G0W0 from r2SCAN, before the exciton run on monoclinic C₁₅H₇N₅Se (P2₁, #4) finished: calculated G0W0 band gap without excitonic effects = 1.39 eV
G0W0 from r2SCAN, before the exciton run on tetragonal LiBaAl₃N₄ (I4₁/a, #88) finished: calculated G0W0 band gap without excitonic effects = 4.22 eV
G0W0 from r2SCAN, before the exciton run on LiTaO2 (P63/mmc) finished: calculated G0W0 band gap without excitonic effects = 2.84 eV
G0W0 from r2SCAN, before the exciton run on Ca2Ti3O8 (C2/m) finished: calculated G0W0 band gap without excitonic effects = 4.94 eV